First-principles data

We ran PET-OMat-S (machine-learned potential) on Sr2AuSb (Fm-3m) and found that its cell volume is 498.2 Å³ and its number of formula units Z is 4.
When HfSnGeSiO8 (P2) is calculated with MACE-MPA-0 (machine-learned potential), the cell volume (24 atoms) is 247.4 Å³.
When NaSbTe2 (R-3m) is calculated with PBEsol, the cell volume (hexagonal axes) is 370.5 Å³, the number of formula units Z is 3 and the volume per atom is 30.88 Å³.
We ran r²SCAN on LaSc2ZrO (P4/mmm) and found that its unit cell volume is 102.9 Å³ and its number of formula units Z is 1.
We ran HSE06 on SrRh3Ga2 (P6/mmm) and found that its unit cell volume (6 atoms) is 106.4 Å³.
When LaLuMn2Al6 (Fm-3m) is calculated with LDA, the unit-cell volume is 725.4 Å³, the number of atoms in the cell is 40 and the volume per atom is 18.14 Å³.
We ran PET-OMat-S (machine-learned potential) on ScLiSTe (R-3m) and found that its unit-cell volume (hexagonal axes, 24 atoms) is 543.7 Å³ and its volume per atom is 22.65 Å³.
We ran r2SCANh on NaLiZnS2 (P3m1) and found that its volume of the conventional unit cell (Z = 1) is 90.85 Å³.
We ran PBEsol on NaCl-type tin arsenide and found that its cell volume V is 186.9 Å³, its number of atoms in the cell is 8 and its volume per atom is 23.36 Å³.
We ran HSE06+D3 on BiInF8 (P21/c) and found that its volume of the conventional unit cell is 590.0 Å³ and its number of formula units Z is 4.
When Ti5Pb4 (I4/mmm) is calculated with MACE-MPA-0 (machine-learned potential), the volume of the unit cell is 365.4 Å³ and the number of atoms in the cell is 18.
We ran r2SCAN+U on Zn2FeAl3O8 (R-3m) and found that its volume of the conventional unit cell (hexagonal axes) is 409.5 Å³, its number of atoms in the cell is 42 and its volume per atom is 9.750 Å³.
When lead hafnate (I4/m) is calculated with PBEsol, the volume of the conventional unit cell is 665.5 Å³, the number of atoms in the cell is 40 and the volume per atom is 16.64 Å³.
We ran rMS-RPBEl on AuAg2Sn2Sb (R-3m) and found that its unit cell volume (hexagonal axes) is 422.9 Å³ and its number of formula units Z is 3.
We ran PBEsol on Ti2Ni3Si4 (P-3m1) and found that its cell volume V (9 atoms) is 125.2 Å³.
When Nb4VSi3 (I4/mcm) is calculated with r²SCAN, the unit cell volume (32 atoms) is 494.1 Å³ and the volume per atom is 15.44 Å³.
When RbScSiO4 (P31c) is calculated with r²SCAN, the cell volume V (14 atoms) is 243.0 Å³.
When Ba2Au(PO4)2 (C2/m) is calculated with r²SCAN, the cell volume V is 435.2 Å³ and the number of formula units Z is 2.
We ran r2SCAN+D4 on hexagonal germania and found that its volume of the conventional unit cell (9 atoms) is 119.9 Å³.
When strontium zinc oxide (Cmcm) is calculated with PBEsol, the unit-cell volume (Z = 4) is 217.0 Å³ and the volume per atom is 13.56 Å³.
When PdAu2In (P3m1) is calculated with PBEsol, the unit-cell volume (Z = 1) is 70.09 Å³ and the volume per atom is 17.52 Å³.
We ran r²SCAN on Zn4STe3 (P3m1) and found that its unit cell volume (8 atoms) is 210.2 Å³ and its volume per atom is 26.28 Å³.
We ran r2SCAN+U on Ca4MnO5 (I4/m) and found that its unit-cell volume (20 atoms) is 263.8 Å³.
We ran rev-vdW-DF2 on ZrGeSeTe3 (Cmc2_1) and found that its cell volume V is 691.7 Å³ and its number of atoms in the cell is 24.
We ran PBEsol on In4Al2N3As3 (P3m1) and found that its cell volume V is 233.9 Å³ and its number of atoms in the cell is 12.
When MgZnSi2N4 (Pc) is calculated with r2SCAN+rVV10, the volume of the conventional unit cell is 165.9 Å³, the number of formula units Z is 2 and the volume per atom is 10.37 Å³.
We ran r2SCAN+rVV10 on RuCu4Al5 (P4/mmm) and found that its volume of the unit cell (Z = 1) is 129.5 Å³ and its volume per atom is 12.95 Å³.
When TaNbWMo (I4/mmm) is calculated with optPBE-vdW, the unit cell volume is 272.3 Å³ and the number of formula units Z is 4.
We ran r²SCAN on Cu2Si (R-3m) and found that its unit-cell volume (hexagonal axes) is 231.5 Å³ and its number of formula units Z is 6.
When Y2PdPtAu2Ag2 (C222) is calculated with SG4, the volume of the conventional unit cell is 289.6 Å³ and the number of formula units Z is 2.
We ran LDA on NaCl-type thorium monoarsenide and found that its unit cell volume (8 atoms) is 206.6 Å³.
We ran r2SCAN+U on NaLiAg6Ni2Pd2O12 (R3) and found that its unit cell volume (hexagonal axes) is 853.2 Å³, its number of formula units Z is 3 and its volume per atom is 11.85 Å³.